3R-molybdenum(IV) telluride (space group R3m, No. 160), (112̄0) surface plane | r2SCAN+rVV10 | surface formation energy: 0.87 J m-2
Ca₅MnO₆ (space group C2/m, No. 12), (201) surface plane | r²SCAN | surface formation energy: 0.94 J m-2
Ti2(PO4)3 (space group R-3c), (11-20) surface, ending in 4 O over P and 2 P | r²SCAN | surface formation energy: 0.58 J m-2
Heusler UNi₂In, (110) surface plane, film 9.0 angstroms in thickness | SevenNet-0 (machine-learned potential) | surface formation energy: 1.04 J m-2
Ca₃ZnO₄ (space group R3̄c, No. 167), (0001) surface plane | r²SCAN | surface formation energy: 0.67 J m-2
Fe3NiP2 (space group Pmc21), (102) surface | r²SCAN | surface formation energy: 1.51 J m-2
Mg₂Zr₅O₁₂ (space group P1̄, No. 2), (101̄) surface plane | r²SCAN | surface formation energy: 1.01 J m-2
SmPt₄In (space group F4̄3m, No. 216), (100) surface plane, outermost layer half a layer of Sm, subsurface 2 Pt | r²SCAN | surface formation energy: 1.37 J m-2
HfCuGe (space group Pnma), (101) surface | r²SCAN | surface formation energy: 1.79 J m-2
Ag2MgGeS4 (space group I-42m), (105) surface | r²SCAN | surface formation energy: 0.50 J m-2
Ti₂Nb (space group I4/mmm, No. 139), (001) surface plane, film 8.7 angstroms in thickness | r2SCAN+SOC | surface formation energy: 1.68 J m-2
HfZrAg₂ (space group P4mm, No. 99), (110) surface plane, film 12.1 angstroms in thickness | r²SCAN | surface formation energy: 1.68 J m-2
ZnGa₄Al₅ (space group P2/m, No. 10), (110) surface plane, film 4.1 angstroms in thickness | PBEsol | surface formation energy: 0.82 J m-2
Cs₂NdIO₆ (space group Fm3̄m, No. 225), (100) surface plane | r2SCAN+rVV10 (remark: may be polar) | surface formation energy: 1.06 J m-2
Mg₃MoN₄ (space group P1̄, No. 2), (121) surface plane | PBEsol | surface formation energy: 1.03 J m-2
disodium dimolybdate (Na₂Mo₂O₇) (space group C2/m, No. 12), (110) surface plane | r²SCAN | surface formation energy: 0.26 J m-2
Hf3V2Si3 (space group P63/mcm), (21-30) surface | r²SCAN | surface formation energy: 2.50 J m-2
Pb₅SSe₂Te₂ (space group Immm, No. 71), (010) surface plane, film 9.3 angstroms in thickness | vdW-DF2 (remark: doubtful: it includes the strain energy of another functional's geometry) | surface formation energy: 0.25 J m-2
Cu2BeSnS4 (space group I-42m), (110) surface | r2SCAN+rVV10 (remark: may be polar) | surface formation energy: 0.71 J m-2
dibismuth triselenide (Bi₂Se₃) (space group P3̄c1, No. 165), (0001) surface plane | r2SCAN+rVV10 | surface formation energy: 0.11 J m-2
BaLaCuS₃ (space group P2₁/m, No. 11), (010) surface plane, film 8.1 angstroms in thickness | MACE-MPA-0 (machine-learned potential) | surface formation energy: 0.64 J m-2
TiAl₂Si (space group I4̄m2, No. 119), (111) surface plane | r²SCAN | surface formation energy: 1.54 J m-2
Mo₅Ir₄Rh (space group P4/mmm, No. 123), (110) surface plane, film 5.8 angstroms in thickness | r²SCAN | surface formation energy: 3.36 J m-2
silicon mononitride (SiN) (space group Pbca, No. 61), (100) surface plane | r²SCAN | surface formation energy: 2.38 J m-2